Simulation summary

orthorhombic PbIr (Cmcm) by HSE06 → DOS within ~0.4 eV of EF 0.358 states/eV per atom, ω_max(Γ) of the simulation cell 171.4 cm^-1
monoclinic Ni8Co3 (C2/m), Zn_Co defect (next to 4 Co and 8 Ni), 16.7% Zn substitution by r2SCAN → DOS within ~0.4 eV of EF 0.976 states/eV per atom, spin polarisation of the electronic states near the Fermi level -70.42 %, net spin magnetisation per cell 20.12 Bohr magnetons, maximum spin magnetic moment on a single atom 1.980 Bohr magnetons
Ba2MgAg2 (P4/mbm), neutral Ag interstitial, 30-atom cell by PBEsol → DOS within ~0.4 eV of EF 0.696 states/eV per atom
Hf2NbPd9 (P4/mmm) by HSEsol → DOS within ~0.4 eV of EF 0.534 states/eV per atom